Calculated properties

| Formula | Symmetry | Method | Result |
|---|---|---|---|
| LaCmO2Cl2 | P4mm | r2SCAN meta-GGA | net magnetic moment 0.00 μB per formula unit |
| RbCmO2 | R-3m, #166 | r2SCAN meta-GGA | net magnetic moment 0.00 μB per formula unit |
| CmNi2Pt3 | P6/mmm | r2SCAN meta-GGA | net magnetic moment 6.94 μB per formula unit; net magnetization 0.82 T; electron spin polarisation at εF 6 % |